We ran r2SCAN+U+rVV10 on KTlNiCl6 in P-31c, #163 and found that its unit-cell volume is 490.7 Å³, its number of atoms in the cell is 18 and its volume per atom is 27.26 Å³.
When La4BiAs2Te in P-1 is calculated with DFT (r2SCAN), the unit-cell volume is 520.7 Å³ and the number of formula units Z is 2.
We ran r2SCAN+rVV10 on LiGdHg10Se4S8 in P1, #1 and found that its unit-cell volume (Z = 1) is 635.5 Å³.
We ran DFT (r2SCAN) on La2WMoSb2O12 in P2_1, #4 and found that its unit-cell volume is 544.7 Å³ and its number of atoms in the cell is 36.
We ran DFT-PBE on Ba4HfZrTi2O12 in Amm2, #38 and found that its unit-cell volume is 567.9 Å³, its number of formula units Z is 2 and its volume per atom is 14.20 Å³.
When Ir2NiGa in P4/mmm is calculated with DFT (LDA), the unit-cell volume is 50.88 Å³ and the number of formula units Z is 1.
We ran PET-OMat-S (machine-learned potential) on K3RbBeP2 in R3m and found that its unit-cell volume (hexagonal axes) is 708.9 Å³, its number of formula units Z is 3 and its volume per atom is 33.76 Å³.
When MoRh6Ge in P4/mmm, #123 is calculated with vdW-DF3-opt1, the unit-cell volume (Z = 1) is 110.9 Å³.
When K2NaScBr6 in Fm-3m, #225 is calculated with r2SCAN+rVV10, the unit-cell volume is 1271 Å³, the number of formula units Z is 4 and the volume per atom is 31.77 Å³.
When breyite (CaSiO3) is calculated with DFT (r2SCAN), the unit-cell volume (30 atoms) is 375.9 Å³ and the volume per atom is 12.53 Å³.
When BiSb3S4Te2 in Pm, #6 is calculated with optB86b-vdW, the unit-cell volume (Z = 1) is 275.4 Å³ and the volume per atom is 27.54 Å³.
We ran r2SCAN+rVV10 on BaNi2Sb2 in C2/m and found that its unit-cell volume is 226.7 Å³ and its number of formula units Z is 2.
When ZnIn2 in I4/mcm is calculated with MACE-MPA-0 (machine-learned potential), the unit-cell volume is 276.1 Å³ and the number of formula units Z is 4.
We ran PBE+U on RbSrVO4 in P2_12_12_1, #19 and found that its unit-cell volume is 469.8 Å³, its number of atoms in the cell is 28 and its volume per atom is 16.78 Å³.
When chalcopyrite BeSiN2 in I-42d, #122 is calculated with DFT (r2SCAN), the unit-cell volume is 133.4 Å³, the number of atoms in the cell is 16 and the volume per atom is 8.340 Å³.
We ran HISS on Cu2Si in Immm and found that its unit-cell volume is 73.18 Å³ and its number of formula units Z is 2.